DFT results

We ran PBEsol+DMFT on Mg2Fe3Al intermetallic in R-3m, #166 and found that its electronic specific-heat coefficient γ is 89.34 mJ/(mol K²). When BaPtAgIn intermetallic in R3m, #160 is calculated with r2SCAN meta-GGA, the energy above the convex hull is 55 meV per atom, the energy of cohesion is 3.82 eV per atom, the density of states at the Fermi level is 0.51 per eV per atom, the bare Sommerfeld coefficient is 4.80 mJ/(mol K²), the ρ is 8.50 g cm⁻³ and the formation energy per atom including spin-orbit coupling is -0.558 eV per atom. When the barium platinum antimonide BaPt2Sb2 in P21/m, #11 is calculated with r2SCAN meta-GGA, the energy above the convex hull is 0.0 meV per atom, the energy of cohesion is 4.60 eV per atom, the density of states at the Fermi level is 0.54 per eV per atom, the bare Sommerfeld coefficient is 6.30 mJ/(mol K²), the ρ is 10.52 g cm⁻³ and the formation energy per atom including spin-orbit coupling is -0.868 eV per atom. Experimentally, BaPt2Sb2 (monoclinic variant of CaBe2Ge2 type, C2/m) has a Sommerfeld coefficient of 8.6 mJ/(mol K²) (polycrystal). We ran r2SCAN+rVV10 on melt-quenched amorphous Sn0.57Ga0.33Zn0.1O1.73 (remark: a learned potential made the glass) and found that its vibrational entropy at 300 K is 2.35 k_B per atom and its ZPE is 69.0 meV per atom. When Cd4AlPTe4 in P21 is calculated with PET-MAD, harmonic, on a structure that the potential relaxed and DFT didn't, the upper-to-lower edge frequency ratio of the lowest phonon band gap (machine-learning potential, 1 if no gap) is 1, the zero-point energy from a machine-learned potential is 25.5 meV per atom and the vibrational contribution to the entropy at T = 298 K (ML potential) is 431 J/(mol K). We ran r2SCAN meta-GGA on Pd6AuBi intermetallic in Fm-3m, #225 and found that its energy above the convex hull is 0.0 meV per atom, its energy of cohesion is 3.97 eV per atom, its density of states at the Fermi level is 0.58 per eV per atom, its bare Sommerfeld coefficient is 10.88 mJ/(mol K²), its ρ is 13.31 g cm⁻³ and its formation energy per atom including spin-orbit coupling is -0.155 eV per atom. We ran r2SCAN meta-GGA on Ca2AuZn5 intermetallic in Cmcm, #63 and found that its energy above the convex hull is 28 meV per atom, its energy of cohesion is 2.26 eV per atom, its density of states at the Fermi level is 0.43 per eV per atom, its bare Sommerfeld coefficient is 8.08 mJ/(mol K²), its ρ is 6.39 g cm⁻³ and its formation energy per atom including spin-orbit coupling is -0.396 eV per atom. When CaMg2Zn6 intermetallic in Immm, #71 is calculated with r2SCAN meta-GGA, the energy above the convex hull is 106 meV per atom, the energy of cohesion is 1.72 eV per atom, the density of states at the Fermi level is 0.33 per eV per atom, the bare Sommerfeld coefficient is 6.93 mJ/(mol K²) and the ρ is 4.84 g cm⁻³. When the niobium vanadium oxide NbVO5 in P4/n, #85 is calculated with a learned potential, harmonic, at constant volume, without any electrons' part, on a structure that the potential relaxed and DFT didn't, the harmonic phonon heat capacity at 298 K calculated with a machine-learned potential is 127.4 J/(mol K). When the vanadium nickel germanide VNiGe in P21/m, #11 is calculated with r2SCAN meta-GGA, the energy above the convex hull is 16 meV per atom, the energy of cohesion is 4.78 eV per atom, the density of states at the Fermi level is 0.59 per eV per atom, the bare Sommerfeld coefficient is 4.17 mJ/(mol K²) and the ρ is 7.68 g cm⁻³. When LaY5S6 in C2/m is calculated with r2SCAN meta-GGA, the energy above the convex hull is 11 meV per atom, the energy of cohesion is 5.81 eV per atom, the density of states at the Fermi level is 0.48 per eV per atom, the bare Sommerfeld coefficient is 13.6 mJ/(mol K²) and the ρ is 4.92 g cm⁻³. When barium stannate trihydrate (BaSn(OH)6) in P21/c, #14 is calculated with r2SCAN meta-GGA, the entropy of lattice vibrations at 50 K is 22 J/(mol K), the entropy of lattice vibrations at 100 K is 64 J/(mol K), the entropy of lattice vibrations at 200 K is 150 J/(mol K), the entropy of lattice vibrations at 298 K is 221 J/(mol K), the entropy of lattice vibrations at 600 K is 385 J/(mol K) and the entropy of lattice vibrations at 1000 K is 526 J/(mol K).